First-principles data

* Ga1 La1 Ni2 Si1 (P4/nmm): r²SCAN field gradient Vzz (La) 7.07 ×10²¹ V/m², field gradient's asymmetry (La) 0.00, quadrupole coupling size (La) 35.2 MHz, highest NQR line (La) 7.54 MHz, field gradient Vzz (Ga) -3.49 ×10²¹ V/m², field gradient's asymmetry (Ga) 0.00
* Pd1 Pt3 Ta1 (C2/c): r²SCAN field gradient Vzz (Ta) 11.5 ×10²¹ V/m², quadrupole coupling size (Ta) 881 MHz, highest NQR line (Ta) 187 MHz, field gradient Vzz (Pd) -7.50 ×10²¹ V/m², field gradient's asymmetry (Pd) 0.89